Computed values

| formula | symmetry | method | result |
|---|---|---|---|
| AgAu₆Zn₆ | P6/mmm, No. 191 | r²SCAN | states at the Fermi level per eV per atom of its element (Ag 4d) 0.047; states at the Fermi level per eV per atom of its element (Au 5d) 0.060; states at the Fermi level per eV per atom of its element (Zn 3d) 0.007 |
| Sr2CaRh4Sb3 | P-4m2 | r²SCAN | states at the Fermi level per eV per atom of its element (Sr 4d) 0.46; states at the Fermi level per eV per atom of its element (Ca 3d) 0.24; states at the Fermi level per eV per atom of its element (Rh 4d) 0.75; states at the Fermi level per eV per atom of its element (Sb 5s) 0.028; states at the Fermi level per eV per atom of its element (Sb 5p) 0.60 |
| La₂Pt₆Ge | C2/m, No. 12 | r²SCAN | states at the Fermi level per eV per atom of its element (La 5d) 0.29; states at the Fermi level per eV per atom of its element (La 4f) 0.043; states at the Fermi level per eV per atom of its element (Pt 5d) 0.24; states at the Fermi level per eV per atom of its element (Ge 4s) 0.10; states at the Fermi level per eV per atom of its element (Ge 4p) 0.36 |
| Mo₂Mn₃Ni | P6₃/mmc, No. 194 | r²SCAN | states at the Fermi level per eV per atom of its element (Mo 4d) 0.85; states at the Fermi level per eV per atom of its element (Mn 3d) 0.51; states at the Fermi level per eV per atom of its element (Ni 3d) 0.56 |
| Sr₂MgRh₄P₃ | P4̄m2, No. 115 | r²SCAN | states at the Fermi level per eV per atom of its element (Sr 4d) 0.32; states at the Fermi level per eV per atom of its element (Rh 4d) 0.45; states at the Fermi level per eV per atom of its element (P 3p) 0.37 |
| Pd₅Se | C2/m, No. 12 | r²SCAN | states at the Fermi level per eV per atom of its element (Pd 4d) 0.76; states at the Fermi level per eV per atom of its element (Se 4p) 0.60 |
| Hf4Ir7Ge6 | Im-3m | r²SCAN | states at the Fermi level per eV per atom of its element (Hf 5d) 0.27; states at the Fermi level per eV per atom of its element (Ir 5d) 0.21; states at the Fermi level per eV per atom of its element (Ge 4s) 0.030; states at the Fermi level per eV per atom of its element (Ge 4p) 0.069 |
| YPt₂In₂ | P4/nmm, No. 129 | r²SCAN | states at the Fermi level per eV per atom of its element (Y 4d) 0.66; states at the Fermi level per eV per atom of its element (Pt 5d) 0.21; states at the Fermi level per eV per atom of its element (In 5s) 0.046; states at the Fermi level per eV per atom of its element (In 5p) 0.43 |